r²SCAN predicts that NbCaO₃ (space group Pnma, no. 62) has an average linear thermal expansion coefficient at 1000 K of 10.0 ppm/K and an average linear thermal expansion coefficient at 1300 K of 10.1 ppm/K. r²SCAN predicts that Hf₃Ba₄O₁₀ (space group I4/mmm, no. 139) has an average linear thermal expansion coefficient at 1000 K of 8.5 ppm/K and an average linear thermal expansion coefficient at 1300 K of 8.5 ppm/K.